When InGa2P3 (Cc, No. 9) is calculated with r2SCAN, the density is 4.38 g/cm³, the energy above competing phases is 15 meV/atom and the cohesive energy is 3.50 eV/atom. When ScZr3 (Pmm2) is calculated with r2SCAN, the energy of formation is 0.00 eV/atom.